OFR2 predicts that Co (space group Im-3m) has a cell volume of 21.42 Å³ and a number of atoms in the cell of 2.

HSE06 predicts that chalcopyrite ZnSiAs2 (space group I-42d) has a cell volume (Z = 4) of 345.5 Å³ and a volume per atom of 21.60 Å³.

GGA-PBEsol predicts that Bi2CN2O2 (space group P-3m1) has a cell volume of 108.3 Å³ and a number of atoms in the cell of 7.

PET-OMat-S (machine-learned potential) gives AuAg6In2 (space group C2/m) a cell volume (Z = 2) of 339.8 Å³ and a volume per atom of 18.88 Å³.

PET-MAD-S 1.6 (machine-learned potential) gives In2CS (space group R3m) a cell volume (hexagonal axes) of 250.8 Å³, a number of formula units Z of 3 and a volume per atom of 20.90 Å³.

r2SCAN+rVV10 predicts that Ca5CAs2 (space group P-1) has a cell volume of 398.4 Å³ and a number of atoms in the cell of 16.

PET-OMat-S (machine-learned potential) gives Mg3CuAl3Ge2 (space group P-62m) a cell volume (9 atoms) of 159.2 Å³.

r2SCAN+rVV10 gives La2Co4SbAs3 (space group Amm2) a cell volume of 355.6 Å³ and a number of formula units Z of 2.

r²SCAN gives Ba3MgAu4 (space group Cmcm) a cell volume (32 atoms) of 966.7 Å³.

r2SCAN+U predicts that NiMn(HF2)2F2 (space group P21/c) has a cell volume of 229.6 Å³ and a number of atoms in the cell of 20.

PBE+U predicts that AgMn2BiO4 (space group P4/nmm) has a cell volume (16 atoms) of 274.1 Å³.

SevenNet-0 (machine-learned potential) gives TiIr3O8 (space group P2/m) a cell volume of 132.1 Å³ and a number of atoms in the cell of 12.

OFR2 predicts that ScSi2 (space group Cmcm) has a cell volume of 200.1 Å³ and a number of atoms in the cell of 12.

SevenNet-l3i5 (machine-learned potential) predicts that SnGeSe4 (space group P-42c) has a cell volume of 376.7 Å³, a number of atoms in the cell of 12 and a volume per atom of 31.40 Å³.

HSE06 gives LaPtPb3 (space group I4mm) a cell volume (Z = 2) of 284.8 Å³.

MS2 gives Ba2YInSe5 (space group Cmc2_1) a cell volume of 1081 Å³ and a number of formula units Z of 4.

HSE06 predicts that TaVPt2 (space group Fmmm) has a cell volume (Z = 4) of 239.4 Å³.

PET-OMat-S (machine-learned potential) predicts that InGaAs2 (space group P3m1) has a cell volume (4 atoms) of 107.1 Å³.

r²SCAN predicts that Sc2LaAl9 (space group R-3m) has a cell volume (hexagonal axes, Z = 3) of 677.8 Å³.

r2SCAN+U predicts that Li2MoOF5 (space group Cm) has a cell volume (Z = 2) of 189.9 Å³.

HSE06 predicts that Li2ThGeS4 (space group P2/m) has a cell volume (8 atoms) of 166.4 Å³.

r²SCAN gives TiGe3O8 (space group P2/m) a cell volume (12 atoms) of 115.1 Å³.

Stillinger-Weber (force field) predicts that Zn2HgSe2Te (space group Cm) has a cell volume of 311.5 Å³, a number of atoms in the cell of 12 and a volume per atom of 25.96 Å³.

HSE06 gives Ca2CdO3 (space group P-3m1) a cell volume of 81.56 Å³ and a number of atoms in the cell of 6.